Computed values

Within r²SCAN+rVV10, BaF$_{3}$H (P2$_{1}$/m) is found to have a volume of the conventional unit cell (Z = 2) of 137.0 Å³ and a volume per atom of 13.70 Å³.